First-principles data

According to r²SCAN+D3(BJ), ZrSe2 (R-3m) (-0.75% biaxial strain in the (0001) plane) has a ΔE vs. the undeformed cell of 1.313 meV atom⁻¹ and an average in-plane normal stress (+ tensile, − compressive) of -1.035 GPa.
According to MEAM (force field), CoPt$_{3}$ (Pm-3m) (+2% biaxial strain in the (110) plane, other dimensions held) has a ΔE vs. the undeformed cell of 18.61 meV atom⁻¹ and an average in-plane normal stress (+ tensile, − compressive) of 9.820 GPa.